DFT results

At the r2SCAN level, Li3VO4 (Pmn21) shows a total spin moment of 0.00 μB per formula unit.
According to OFR2, tetragonal NpRh2Si2 (I4/mmm, No. 139) (remark: other calculations of this phase find no net moment) has a total spin moment of 4.09 μB per formula unit.
At the r2SCAN level, YHg (Pm-3m) shows a total spin moment of 0.00 μB per formula unit.
According to HSE06, orthorhombic MnCuF4 (Cmmm, No. 65) (remark: another spin order may be lower) has a total spin moment of 4.00 μB per formula unit.
According to r2SCAN+rVV10, KCe2AgSe4 (Cmcm) has a total spin moment of 0.00 μB per formula unit.
According to r2SCAN, tetragonal KBa2LaF8 (I4/mmm, No. 139) has a total spin moment of 0.00 μB per formula unit.
At the HSE06 level, trigonal Fe2Al3 (P-3m1, No. 164) (remark: not the ground state) shows a total spin moment of 4.71 μB per formula unit.
At the r2SCAN level, cubic Rb2PbCl6 (Fm-3m, No. 225) shows a total spin moment of 0.00 μB per formula unit.
At the r2SCAN level, hexagonal RbAu5 (P6/mmm, No. 191) shows a total spin moment of 0.00 μB per formula unit.
According to r2SCAN+rVV10, orthorhombic SeO2 (Cmce, No. 64) has a total spin moment of 0.00 μB per formula unit.
At the r2SCAN+U level, rhombohedral HgNi3SbO8 (R-3m, No. 166) (remark: the magnetic order is undecided) shows a total spin moment of 1.00 μB per formula unit.
According to r2SCAN, monoclinic Li4AuAs2 (C2/m, No. 12) has a total spin moment of 0.00 μB per formula unit.
According to r2SCAN, rhombohedral Ba4Zn2In (R-3m, No. 166) has a total spin moment of 0.62 μB per formula unit.
At the r2SCAN+U level, hexagonal BaBeCoO4 (P6_3, No. 173) shows a total spin moment of 0.00 μB per formula unit.
According to HSEsol, monoclinic Rb2CuRhCl6 (C2/c, No. 15) has a total spin moment of 0.00 μB per formula unit.
According to r2SCAN, tetragonal W5Ge3 (I4/mcm, No. 140) has a total spin moment of 0.00 μB per formula unit.
According to r2SCAN, tetragonal Hf3VCo4 (P4/mmm, No. 123) (remark: another spin order may be lower) has a total spin moment of 5.04 μB per formula unit.
At the r2SCAN+rVV10 level, triclinic NbTeSI2 (P-1, No. 2) shows a total spin moment of 0.00 μB per formula unit.
At the PBE level, hexagonal LaPd5 (P6/mmm, No. 191) shows a total spin moment of 0.00 μB per formula unit.
At the PBEsol level, orthorhombic Ca4Cu3AgCo2O4S4 (C222, No. 21) (remark: doubtful; another spin order may be lower) shows a total spin moment of 3.45 μB per formula unit.
According to PBEsol, orthorhombic Ca2Ir2In (Immm, No. 71) has a total spin moment of 0.00 μB per formula unit.
At the HSE06 level, 2H-BaMnO3 (P6_3/mmc, No. 194) (remark: not the ground state) shows a total spin moment of 3.0 μB per formula unit.
At the r2SCAN+rVV10 level, tetragonal AgIn3As2S2 (P-4m2, No. 115) shows a total spin moment of 0.00 μB per formula unit.
According to PBEsol, L21 VRu2Si (remark: not the ground state) has a total spin moment of 0.84 μB per formula unit.
At the LAK level, VCo2Ni (R-3m) (remark: doubtful) shows a total spin moment of 1.33 μB per formula unit.
According to LDA (VWN), CrHfN2 (P4/mmm) (remark: another spin order may be lower) has a total spin moment of 2.80 μB per formula unit.
According to r2SCAN+rVV10, triclinic Sc3Zr3Si2P4S24Cl (P1, No. 1) has a total spin moment of 0.00 μB per formula unit.
According to r2SCAN+rVV10, hexagonal CsMo3Se3 (P6_3/m, No. 176) has a total spin moment of 0.00 μB per formula unit.
According to r2SCAN, Ga4Al5BiSb6As2 (P1) has a total spin moment of 0.00 μB per formula unit.
According to optB86b-vdW, A15 Nb3Al has a total spin moment of 0.00 μB per formula unit.
At the r2SCAN+rVV10 level, orthorhombic RbSbO3 (Cmmm, No. 65) shows a total spin moment of 0.00 μB per formula unit.
At the r2SCAN level, orthorhombic LiCaAl (Imma, No. 74) shows a total spin moment of 0.00 μB per formula unit.